At the PBEsol+DMFT level, NbTa₂Fe₃ (space group P4/mmm) shows an electronic heat capacity coefficient γ of 59.880 mJ/(mol K²).
According to PBEsol+DMFT, a Nb₃Ga₂C(001) slab (space group P4₁32) (3.5 Å film) has an electronic heat capacity coefficient γ of 15.780 mJ/(mol K²).
At the r²SCAN level, VW2Cr3 (space group P4/mmm) shows an energy above hull of 132 meV/atom, a cohesive energy of 5.09 eV/atom, a states at Fermi level of 0.36 per eV per atom, an unenhanced Sommerfeld coefficient of 5.10 mJ/(mol K²), a density of 11.93 g/cm³ and a formation energy with spin-orbit coupling of 0.090 eV/atom.
At the a learned potential, harmonic, at constant volume, without any electrons' part, on a structure that the potential relaxed and DFT didn't level, BaSrGaSbO₆ (space group F4̄3m) shows a harmonic heat capacity at 298 K by a learned potential of 200 J/(mol K).
According to PBEsol+DMFT, Ti₅Mo₃ (space group P4/mmm) (-2.25% uniaxial strain along [001]) has an electronic heat capacity coefficient γ of 35.472 mJ/(mol K²).
According to r²SCAN, ScPtGaAl (space group C2/m) has an energy above hull of 23 meV/atom, a cohesive energy of 5.04 eV/atom, a states at Fermi level of 0.37 per eV per atom, an unenhanced Sommerfeld coefficient of 3.52 mJ/(mol K²), a density of 8.19 g/cm³ and a formation energy with spin-orbit coupling of -1.002 eV/atom.
According to r²SCAN, YNi5Si3 (space group Pnma) has an energy above hull of 0.0 meV/atom, a cohesive energy of 5.31 eV/atom, a states at Fermi level of 0.44 per eV per atom, an unenhanced Sommerfeld coefficient of 9.36 mJ/(mol K²) and a density of 6.73 g/cm³.
According to r²SCAN, CoNi8 (space group I4/mmm) has a vibrational entropy (50 K) of 8.1 J/(mol K), a vibrational entropy (100 K) of 54.0 J/(mol K), a vibrational entropy (200 K) of 158.4 J/(mol K), a vibrational entropy (298 K) of 235.8 J/(mol K), a vibrational entropy (600 K) of 385.2 J/(mol K) and a vibrational entropy (1000 K) of 498.6 J/(mol K).
At the r2SCAN, harmonic level, Sc₃GeSe₂ (space group Immm) shows a vibrational entropy at 298 K by r2SCAN of 187.8 J/(mol K), a highest phonon at Γ without the LO shift by r2SCAN of 256 cm⁻¹, a most imaginary phonon (negative, or 0 if there is none) by r2SCAN of 0 cm⁻¹, a lowest optical phonon at Γ (negative if imaginary) by r2SCAN of 112 cm⁻¹, a mean phonon frequency by r2SCAN of 176 cm⁻¹ and a zero-point energy by r2SCAN of 32.7 meV per atom.
According to r²SCAN, MnRhIr2 (space group I-4m2) has an energy above hull of 6 meV/atom, a cohesive energy of 5.97 eV/atom, a states at Fermi level of 0.90 per eV per atom, an unenhanced Sommerfeld coefficient of 8.52 mJ/(mol K²), a density of 16.23 g/cm³ and a formation energy with spin-orbit coupling of -0.252 eV/atom.
At the r²SCAN level, Ag2Ga7 (space group P-31m) shows an energy above hull of 106 meV/atom, a cohesive energy of 2.74 eV/atom, a states at Fermi level of 0.36 per eV per atom, an unenhanced Sommerfeld coefficient of 7.65 mJ/(mol K²) and a density of 7.45 g/cm³.
According to r2SCAN, quasi-harmonic to first order, at constant pressure, with the electrons' part, if any, Heusler Co₂ZrSn has a heat capacity at constant pressure at 300 K by r2SCAN of 96.0 J/(mol K).
According to r²SCAN, LaIn₃ (space group Pm3̄m) has a vibrational entropy (50 K) of 36.0 J/(mol K), a vibrational entropy (100 K) of 87.6 J/(mol K), a vibrational entropy (200 K) of 151.2 J/(mol K), a vibrational entropy (298 K) of 190.0 J/(mol K), a vibrational entropy (600 K) of 259.2 J/(mol K) and a vibrational entropy (1000 K) of 310.0 J/(mol K).
At the r²SCAN level, Ta5W4Mo (space group P4/mmm) shows an energy above hull of 10 meV/atom, a cohesive energy of 7.85 eV/atom, a states at Fermi level of 0.74 per eV per atom, an unenhanced Sommerfeld coefficient of 17.6 mJ/(mol K²), a density of 17.19 g/cm³ and a formation energy with spin-orbit coupling of -0.118 eV/atom.
At the r²SCAN level, MgZn₂WO₆ (space group R3) shows a vibrational entropy (50 K) of 16 J/(mol K), a vibrational entropy (100 K) of 53 J/(mol K), a vibrational entropy (200 K) of 133 J/(mol K), a vibrational entropy (298 K) of 201 J/(mol K), a vibrational entropy (600 K) of 351 J/(mol K) and a vibrational entropy (1000 K) of 472 J/(mol K).
According to r²SCAN, Ni2Al3 has a volume change on forming from the elements of -1.73 %, a heat of formation of -309.5 kJ/mol, an energy above competing phases of -12.5 kJ/mol, a Young's modulus of 244 GPa, a bulk modulus of 145 GPa and a shear modulus of 100 GPa.
At the PBEsol+DMFT level, Ir₈Ni (space group I4/mmm) (at 5 GPa) shows an electronic heat capacity coefficient γ of 24.831 mJ/(mol K²).
At the r²SCAN level, Y₄Rh₃Ge (space group Pmm2) shows an energy above hull of 60 meV/atom, a cohesive energy of 5.45 eV/atom, a states at Fermi level of 0.48 per eV per atom, an unenhanced Sommerfeld coefficient of 9.04 mJ/(mol K²) and a density of 7.06 g/cm³.
According to r2SCAN+DMFT at 600 K with a fixed double counting, CoBe₃ (space group Fm3̄m) (double counting: fixed, bands: r2scan, kelvin: 600) has a magnetic ions' share of the states at the poorer edge of the gap by DMFT, taken as 0 if there is no gap or a wide band sets it of 0.00 % and an electronic heat capacity coefficient by DMFT of 4.64 mJ/(mol K²).
At the r2SCAN, harmonic, at constant volume level, Hf2TaC2 (space group C2/c) shows a harmonic heat capacity at 298 K by r2SCAN of 98.0 J/(mol K).
According to r²SCAN, CaY₂InN (space group P4/mmm) has an energy above hull of 13 meV/atom, a cohesive energy of 4.61 eV/atom, a states at Fermi level of 0.08 per eV per atom, an unenhanced Sommerfeld coefficient of 0.95 mJ/(mol K²) and a density of 5.10 g/cm³.
According to PBEsol+DMFT, TiGe (space group Cmcm) has an electronic heat capacity coefficient γ of 2.592 mJ/(mol K²).
At the r2SCAN+rVV10, harmonic level, Hf₁₂Ti₈Be₂Ga₅Sb₉ (space group P6̄2m) (element: Sb) shows a ratio of the lowest phonon gap's upper edge to its lower (1 if there is no gap) by r2SCAN of 1.63, a zero-point energy by r2SCAN of 33.5 meV per atom, a vibrational entropy at 298 K by r2SCAN of 1184 J/(mol K), a mean frequency of Sb's vibrations by r2SCAN of 151 cm⁻¹, a mean force constant of Sb by r2SCAN of 181 N/m and a root-mean-square displacement of Sb along one axis at 0 K by r2SCAN of 0.0326 Å.
According to r²SCAN, Mg5Sn4Bi (space group P4/mmm) has an energy above hull of 149 meV/atom, a cohesive energy of 2.46 eV/atom, a states at Fermi level of 0.37 per eV per atom, an unenhanced Sommerfeld coefficient of 8.8 mJ/(mol K²), a density of 5.54 g/cm³ and a formation energy with spin-orbit coupling of -0.062 eV/atom.